DFT results

When YRu2Ge2B (P4/mmm) is calculated with r2SCAN, the unit cell volume is 93.12 Å³ and the number of atoms in the cell is 6. When MnFeNi6 (P4/mmm) is calculated with MACE-MPA-0 (machine-learned potential), the unit cell volume (Z = 1) is 90.41 Å³ and the volume per atom is 11.30 Å³. We ran r²SCAN+rVV10 on potassium lead titanium oxide (K2PbTi2O6) (I4/mmm) and found that its unit cell volume (Z = 2) is 319.7 Å³. When CsFeSiO4 (Cc) is calculated with r2SCAN, the unit cell volume (Z = 4) is 483.3 Å³. When sodium hexanitroiridate(III) (Na3Ir(NO2)6) (R-3m) is calculated with r2SCAN, the unit cell volume (hexagonal axes, 66 atoms) is 803.2 Å³. We ran EAM (force field) on CoNi5 (Cmmm) and found that its unit cell volume is 131.3 Å³ and its number of atoms in the cell is 12. When WPt3 (R-3m) is calculated with r2SCAN, the unit cell volume (hexagonal axes) is 369.6 Å³ and the number of formula units Z is 6. We ran r2SCAN on Cu4Al intermetallic (I4/m) and found that its unit cell volume is 119.5 Å³ and its number of formula units Z is 2. When LuScHfC2 (Imm2) is calculated with HSE06, the unit cell volume (10 atoms) is 161.6 Å³. When magnesium mercury telluride (Mg3HgTe4) (P-43m) is calculated with r2SCAN, the unit cell volume is 273.2 Å³ and the number of formula units Z is 1. We ran r2SCAN on La5ScSb6 (C2/m) and found that its unit cell volume is 808.4 Å³, its number of formula units Z is 2 and its volume per atom is 33.68 Å³. We ran r²SCAN+rVV10 on CaGeP2 (I-42d) and found that its unit cell volume (16 atoms) is 362.7 Å³.